Calculated properties

AlHfNb in #74 by GGA-PBEsol -> cell volume 221.7 Å³, number of atoms in the cell 12
TiK2O2Se in #15 by r2SCAN meta-GGA -> cell volume 493.4 Å³, number of atoms in the cell 24